First-principles data

Within DFT (PBE), MnRuAs (space group P-62m) is found to have a total spin moment of 3.98 μB/formula unit.
CaMn2O4 (space group Pbcm) was studied in r²SCAN+U, where its total magnetic moment per formula unit equals 0.00 Bohr magnetons.
Within optB86b-vdW, L11 CuNi (remark: doubtful) is found to have a total magnetic moment per formula unit of 0.00 Bohr magnetons.
Ba4VN4 (space group P-1) was studied in r²SCAN+rVV10, where its total spin moment per formula unit equals 0.00 μB.
Within WC, Fe7Ni (space group Cmmm) (remark: another spin order may be lower) is found to have a magnetic moment of 15.56 μB/formula unit.
Within HSE06 hybrid DFT, ErPO4 (space group I41/amd) (remark: other calculations of this phase find no net moment) is found to have a total spin moment of 3.0 μB per formula unit.
Within DFT (PBEsol), HoPtCuSi2 (space group P4/nmm) (remark: 4f moments left out) is found to have a net magnetic moment of 0.00 μB/formula unit.
Within DFT (PBE), Cr2MnB2 (space group Pnnm) is found to have a total magnetic moment of 0.00 μB/formula unit.
Within mBEEF, KRhF6 (space group R-3) (remark: other calculations of this phase find no net moment) is found to have a total magnetic moment per formula unit of 2.0 μB.
Within r²SCAN+D4, C3HS2Cl3 (space group P-1) is found to have a net moment per formula unit of 0.00 μB.
Within r2SCAN meta-GGA, BaYGe (space group P4/nmm) is found to have a net moment per formula unit of 0.00 μB.
Fe2MnSi (space group Fm-3m) was studied in HSE06 hybrid DFT (remark: in its own antiferromagnetic order), where its total magnetic moment equals 0.00 μB per formula unit.